First-principles data

With band alignment (HSE06, as a correction to r²SCAN), we obtain for the (110) surface of La₂Hf₂O₇ pyrochlore a CBO with respect to cubic SiC (HSE06) of 3.62 eV, a HSE06 hole injection barrier from cubic SiC of 0.10 eV and a lowest carrier injection barrier from cubic-phase SiC calculated with HSE06 for the lowest-energy facet of 0.10 eV.